| Compound | Space group | Theory | Remark | Result |
|---|---|---|---|---|
| Sb2STe2 | R3m | PBE+D3(BJ) | - | cell volume (hexagonal axes, Z = 3) 426.6 Å³ |
| UIn₃ | #221 | PBEsol | not the ground state | cell volume (4 atoms) 94.53 Å³ |
| Cu2O | Pn-3m | PBE | - | cell volume 80.79 Å³; number of atoms in the cell 6 |
| mercury selenide | #36 | HSE06 | - | cell volume (Z = 4) 236.1 Å³ |
| CsTl3Cd2Ti2O8 | P-4 | MACE-MPA-0 (machine-learned potential) | - | cell volume 317.2 Å³; number of atoms in the cell 16 |
| Y2Os5P2 | P4/mmm | PBEsol | - | cell volume (Z = 1) 142.7 Å³ |
| SrP | #189 | LDA | - | cell volume (Z = 6) 319.2 Å³ |
| Ca₄Fe₉O₁₇ | #5 | r2SCAN | - | cell volume (Z = 2) 697.2 Å³; volume per atom 11.62 Å³ |
| Fe₅Al₂C₃ | #166 | PBEsol | - | cell volume (hexagonal axes) 298.9 Å³; number of formula units Z 3 |
| ZnAgCu | #107 | SOGGA11 | doubtful: it relaxed to a cell whose proportions differ from the given one's by over 8% | cell volume 92.40 Å³; number of formula units Z 2 |
| Al₃Ta₃N₈ | #174 | LDA | - | cell volume (Z = 1) 189.6 Å³; volume per atom 13.54 Å³ |
| Nb₃MoC₄ | #139 | MS1 | - | cell volume (16 atoms) 175.2 Å³ |